DFT results

scandium monotelluride(0001) surface (space group P63/mmc), outermost layer half a plane of Te, subsurface Sc by DFT (r2SCAN) => surface energy 0.9 J/m2
HfMn6Sn6(10-11) surface (space group P6/mmm), outermost layer 2 Sn, subsurface 3 Mn by DFT (r2SCAN) => surface energy 0.9 J/m2
TbAg2Si2(112) surface (space group I4/mmm), outermost layer Si, subsurface TbAg2 by DFT (r2SCAN) => surface energy 1.2 J/m2
Cs (space group Im-3m), (100) surface, ending in half a plane of Cs over Cs by DFT (r2SCAN) => surface energy 0.1 J/m2
Ti5C4O(001) surface (space group Immm), 15.2 Å slab by HSEsol (remark: doubtful: it includes the strain energy of another functional's geometry) => surface energy 3.9 J/m2
HgIn4Te3(010) surface (space group Pmn21), outermost layer 2 In, subsurface Hg by r²SCAN+rVV10 => surface energy 0.3 J/m2
iron silicon sulfide(100) surface (space group P-42m) by DFT (r2SCAN) => surface energy 0.4 J/m2
LiIn3AlAs3Se2(001) surface (space group Imm2) by r²SCAN+rVV10 (remark: may be polar) => surface energy 1.0 J/m2
Zn3BeSe4(310) surface (space group P-43m) by DFT (r2SCAN) (remark: perhaps lowered by a distortion) => surface energy 0.6 J/m2
MgNi2Si2(100) surface (space group I4/mmm), 5.7 Å slab by r²SCAN+rVV10 => surface energy 1.7 J/m2
MgRh2Al(110) surface (space group P4/mmm), 6.4 Å slab by SCAN+rVV10 (remark: doubtful: it includes the strain energy of another functional's geometry) => surface energy 2.4 J/m2
SrIr2 (space group Fd-3m), (100) surface by DFT (r2SCAN) => surface energy 1.4 J/m2
NaGe2Br5(40-3) surface (space group C2) by r²SCAN+rVV10 => surface energy 0.2 J/m2
Fe9Si(211) surface (space group I41/a) by DFT (r2SCAN) => surface energy 2.7 J/m2
BaY2ZnO5(001) surface (space group Pnma), outermost layer BaO, subsurface Y by DFT (r2SCAN) => surface energy 1.3 J/m2
RbNa4I5 (space group C2/m), (010) surface, 9.3 Å film by PET-OMAD-S (machine-learned potential) => surface energy 0.2 J/m2
HfCu2 (space group P6/mmm), (11-20) surface, 10.6 Å film by r²SCAN+rVV10 => surface energy 2.4 J/m2
SrSi2B2O8 (space group P-1), (1-10) surface by r²SCAN+rVV10 => surface energy 0.9 J/m2
barium orthotitanate(010) surface (space group P21/c), outermost layer half a plane of Ba2O2, subsurface Ba, 2 O, Ti, O, O, Ti, 2 O, Ba and Ba2O2 by DFT (r2SCAN) => surface energy 0.7 J/m2
B2 cobalt aluminide(111) surface (space group Pm-3m), outermost layer half a plane of Co, subsurface Al by DFT (r2SCAN) => surface energy 2.6 J/m2
CaIrZn2 (space group Cmcm), (001) surface, ending in Zn over CaIr by DFT (r2SCAN) => surface energy 1.0 J/m2
KLi2AsBr6(11-20) surface (space group R-3), 6.7 Å slab by DFT (r2SCAN) (remark: doubtful: it includes the strain energy of another functional's geometry) => surface energy 0.1 J/m2
YNi4B(10-11) surface (space group P6/mmm), non-spin-polarized by DFT-PBEsol => surface energy 2.3 J/m2
layered double perovskite La2CuSnO6(001) surface by DFT (r2SCAN) => surface energy 1.5 J/m2
LuNi4P2(110) surface (space group P42/mnm), non-spin-polarized by DFT (r2SCAN) => surface energy 2.0 J/m2
Zr6Re2Os(331) surface (space group Cmcm) by DFT (r2SCAN) => surface energy 2.1 J/m2
InGa3Al2P6(100) surface (space group C2), 5.9 Å slab by PBEsol+D3(BJ) (remark: doubtful: it includes the strain energy of another functional's geometry) => surface energy 1.3 J/m2
BaLaNO (space group Pca21), (100) surface, 3.7 Å film by optB88-vdW (remark: doubtful: it includes the strain energy of another functional's geometry) => surface energy 0.8 J/m2
VP2O7(100) surface (space group P21), outermost layer O, subsurface O by r²SCAN+U => surface energy 1.0 J/m2
PbLa2O4(01-18) surface (space group R-3m) by DFT (r2SCAN) => surface energy 0.5 J/m2
LiAl3Si6(001) surface (space group Pmma) by DFT (r2SCAN) => surface energy 0.8 J/m2
Cu (space group Fm-3m), (331) surface by DFT (r2SCAN) => surface energy 1.8 J/m2; vs experiment: Cu (Fm-3m): mean surface energy 1.75 J/m² (in ultra high vacuum or helium)